Simulation summary

Cu2ZnSi0.125Sn0.875S4 (Pmn21), random alloy; HSE06; calculated band gap with SOC 1.35 eV; calculated band-gap bowing 0.55 eV
hexagonal AcAuGe (actinium gold germanide) (P63/mmc); r2SCAN; calculated band gap with SOC 0.00 eV
monoclinic BaAgSn2Se6 (barium silver tin selenide) (C2/c); HSE06; calculated band gap with SOC 0.00 eV
Cu2CdSnTe2.5S1.5 (I-42m), random alloy; HSE06; calculated band gap with SOC 0.65 eV; calculated band-gap bowing 0.56 eV; band gap bowing with SOC 0.27 eV